DFT results

r²SCAN+rVV10 predicts that LaLuSe3 in Pnma has a net magnetic moment of 0.00 μB/formula unit. r²SCAN predicts that Li2YPaSe4 in P2/m has a total magnetic moment per formula unit of 0.00 μB.